Calculated properties

When Mg2Si (Fm-3m, cubic) is calculated with r²SCAN, the unit cell volume is 253.4 Å³ and the number of atoms in the cell is 12.